First-principles data

When SrYIO6 (space group #163) is calculated with r²SCAN shifted to the HSE06 gap, the onset of direct absorption at 1 per μm is 5.12 eV, the calculated onset above band gap is 0.52 eV, the onset of direct absorption at 10 per μm is 5.54 eV, the direct absorption at 589 nm is 0.00 per μm and the efficiency of an ideal solar cell 0.5 μm thick by direct absorption is 0.0 %.
We ran r²SCAN shifted to the HSE06 gap on LiAgRhF5 (space group #15) and found that its onset of direct absorption at 1 per μm is 3.74 eV, its calculated onset above band gap is 0.22 eV, its onset of direct absorption at 10 per μm is 4.02 eV, its direct absorption at 589 nm is 0.00 per μm and its efficiency of an ideal solar cell 0.5 μm thick by direct absorption is 0.4 %.